DFT results

r²SCAN predicts that monoclinic Sc2SbAsSe6 in Pm, No. 6 has a cell volume V of 263.2 Å³, a number of formula units Z of 1 and a volume per atom of 26.32 Å³.
vdW-DF-C09 predicts that rhombohedral PbSiSb2 in R3m, No. 160 has a cell volume (hexagonal axes, 12 atoms) of 415.8 Å³.
GGA-PBEsol gives V3Mo2Ru in P4/mmm a cell volume V (6 atoms) of 82.34 Å³ and a volume per atom of 13.72 Å³.
GGA-PBEsol gives trigonal HfWC in P3m1, No. 156 a volume of the conventional unit cell of 41.45 Å³ and a number of formula units Z of 1.
PBE+U predicts that triclinic BaTbCr2O6 in P-1, No. 2 has a unit cell volume (20 atoms) of 240.6 Å³ and a volume per atom of 12.03 Å³.
SevenNet-0 (machine-learned potential) predicts that ZrSnO4 in Pmn21 has a unit cell volume (12 atoms) of 155.8 Å³.
r²SCAN gives orthorhombic Sc4Sb3Se in Pmm2, No. 25 a unit cell volume (8 atoms) of 198.0 Å³ and a volume per atom of 24.75 Å³.
r²SCAN predicts that orthorhombic MgBi2O6 in Pmn2_1, No. 31 has a unit-cell volume (18 atoms) of 238.3 Å³.
MACE-MPA-0 (machine-learned potential) gives orthorhombic Be3HgTe2S2 in Cmm2, No. 35 a conventional cell volume of 342.4 Å³ and a number of atoms in the cell of 16.
r²SCAN predicts that monoclinic Fe3Ir8 in C2/m, No. 12 has a unit cell volume (Z = 2) of 301.4 Å³ and a volume per atom of 13.70 Å³.
r²SCAN gives kesterite CdCu2GeSe4 in I-4 a conventional cell volume of 371.4 Å³, a number of atoms in the cell of 16 and a volume per atom of 23.21 Å³.
HSE06+D3 predicts that monoclinic Hf2Zr2Se7Te in Pm, No. 6 has a volume of the conventional unit cell of 317.8 Å³ and a number of formula units Z of 1.
r²SCAN predicts that Sc3NiIr2Al3 in P-62m has a unit cell volume of 148.4 Å³ and a number of formula units Z of 1.
BEEF-vdW gives monoclinic La8W2Te4SeS in C2/m, No. 12 a unit cell volume of 1032 Å³ and a number of formula units Z of 2.
r²SCAN gives orthorhombic In2TiO5 (indium titanate) in Pnma, No. 62 a volume of the conventional unit cell of 380.8 Å³, a number of formula units Z of 4 and a volume per atom of 11.90 Å³.
GGA-PBEsol gives trigonal Cs2PbF6 in P-3m1, No. 164 a unit cell volume of 177.9 Å³ and a number of formula units Z of 1.
r²SCAN gives tetragonal Ca5Sn3 in I4/mcm, No. 140 a unit cell volume (Z = 4) of 982.7 Å³.
PET-MAD-S 1.6 (machine-learned potential) predicts that orthorhombic Ti2NbMoN4 in Cmmm, No. 65 has a cell volume V of 159.4 Å³ and a number of atoms in the cell of 16.
r2SCAN+rVV10 gives monoclinic SrPb2O2F2 in C2/m, No. 12 a unit-cell volume of 265.5 Å³, a number of atoms in the cell of 14 and a volume per atom of 18.97 Å³.
r2SCAN+rVV10 gives cubic K2CuSbCl6 in Fm-3m, No. 225 a cell volume V (40 atoms) of 1052 Å³.
GGA-PBEsol gives Cs3KGaI5 in P1 a unit cell volume (Z = 1) of 490.6 Å³.
optB86b-vdW gives Pt2Bi3Sb in P21 a unit-cell volume (12 atoms) of 302.6 Å³.
MACE-MPA-0 (machine-learned potential) predicts that L12 TiCo3 in Pm-3m, No. 221 has a unit cell volume of 46.68 Å³, a number of atoms in the cell of 4 and a volume per atom of 11.67 Å³.
r²SCAN predicts that tetragonal Fe3Ni12Rh in P4/mmm, No. 123 has a unit cell volume (Z = 1) of 176.0 Å³.